Simulation summary

- hexagonal LiTa₂N₃ in P6₃/mcm, No. 193: DFT (r2SCAN) unit cell volume (24 atoms) 241.9 Å³, volume per atom 10.08 Å³